Simulation summary

Ba6Hf4IrO36Ta7Tl6 in P-3m1
functional: r2SCAN meta-GGA
bulk modulus: 186 GPa

NdRhIn in P-62m
functional: r2SCAN meta-GGA
permittivity at 633 nm (ε1): 2.7
permittivity at 633 nm (ε2): 17

Ni2IrPt2 in R-3m
functional: r2SCAN meta-GGA
shear modulus: 93.4 GPa
Young's modulus: 250 GPa
Poisson ratio: 0.34
density: 17.2 g/cm³
hydrostatic bulk modulus: 258 GPa
universal anisotropy index: 0.63

B2GeO6Sr in R-3
functional: r2SCAN meta-GGA
mean Bader basin volume (Sr): 16.6 Å³
mean Bader basin volume (Ge): 5.9 Å³
mean Bader basin volume (B): 1.6 Å³
mean Bader basin volume (O): 13.8 Å³

B3Be3F4LiO9Sr3 in R3m
functional: r2SCAN meta-GGA
electron density of states mass: 0.57 m_e
effective density of conduction states at 300 K: 1.1e+19 per cm³
distance to the next conduction band: 1.08 eV
hole mass: 2.1 m_e
hole density of states mass: 2.0 m_e
effective density of valence states at 300 K: 7e+19 per cm³

Ta4NbVN6 in P-6
functional: MACE-MPA-0 (machine-learned potential)
lowest optical phonon at the zone centre (negative if imaginary): 79.72 cm⁻¹

AlMgNiPd in F-43m
functional: r2SCAN meta-GGA
mean Bader charge (Mg): 1.60 e
mean Bader charge (Ni): -1.13 e
mean Bader charge (Pd): -1.97 e
mean Bader charge (Al): 1.50 e

Co4NbPt in F-43m, +3% biaxial strain in the (001) plane, other dimensions held
functional: DFT-LDA
magnetic moment: 0.72 μB per atom

Ag5Al2F12 in C2/m
functional: HSE06 hybrid DFT
calculated least direct gap: 2.07 eV

S4Tl2U in Pbam
functional: r2SCAN+rVV10
mean Bader charge (Tl): 0.65 e
mean Bader charge (U): 2.15 e
mean Bader charge (S): -0.86 e

YCo2Ga in Pmma
functional: r2SCAN meta-GGA
shear modulus: 49 GPa

MnO5Sr2Y in P2_1/m
functional: r2SCAN+U
calculated least direct gap: 1.79 eV

Sr4LaSbTe2Se2 in R3m
functional: r2SCAN+rVV10
volume: 34.0 Å³ per atom

Sc5Sb4Se in Immm, (103) surface
functional: r2SCAN+rVV10
work function: 4.09 eV

La2AgAu in R-3m
functional: AM05
density of states within about 0.2 eV of the Fermi level: 1.091 states/eV per atom
mean Fermi velocity: 3.061 10⁵ m/s

BaMo2O8Zn in P-3m1
functional: r2SCAN meta-GGA
mean Bader charge (Ba): 1.68 e
mean Bader charge (Zn): 1.49 e
mean Bader charge (Mo): 2.71 e
mean Bader charge (O): -1.07 e